First-principles data

| Formula | Symmetry | Functional | Largest acousto-optic figure of merit for longitudinal sound [10⁻¹⁵ s³/kg] | Largest Brillouin figure n⁷p²/ρv [10⁻⁹ m² s/kg] | Change of the mean refractive index with pressure [10⁻³ per GPa] | Largest stress-optic coefficient [per TPa] |
|---|---|---|---|---|---|---|
| monoclinic CdAg₂GeSeS₃ | Cm, #8 | r²SCAN+rVV10 | 32.22 | 663.4 | -1.01 | 76.7 |
| Na2WO4 | Fd-3m | r2SCAN | 2.06 | 68.2 | 6.03 | 4.80 |